Simulation summary

| Crystal | Symmetry | Theory | Result |
|---|---|---|---|
| HoCr₂SiC | Cmcm, No. 63 | PBE | unit cell volume 278.2 Å³; number of formula units Z 4 |
| Cd4MgBeSe5Te | Cm | PBEsol | volume of the conventional unit cell (Z = 2) 640.6 Å³ |
| HfTiN₂S | I4mm, No. 107 | PET-OMAD-S (machine-learned potential) | unit cell volume (Z = 2) 179.7 Å³; volume per atom 17.97 Å³ |
| MnCu₃Fe₂Ge₆ | C2/m, No. 12 | PBEsol | volume of the unit cell (Z = 2) 344.8 Å³ |
| PtAuAl₂ | P2₁/c, No. 14 | r2SCAN | unit cell volume 262.1 Å³; number of formula units Z 4 |
| Ge₄Sn | C2/m, No. 12 | PET-MAD-S 1.6 (machine-learned potential) | unit-cell volume 506.7 Å³; number of formula units Z 4; volume per atom 25.34 Å³ |
| Ir2Ga2Sn | Pcca | r2SCAN | unit-cell volume 331.4 Å³; number of atoms in the cell 20 |
| YSi₂TaO₈ | I-4m2, No. 119 | MACE-MPA-0 (machine-learned potential) | unit cell volume 274.1 Å³; number of formula units Z 2 |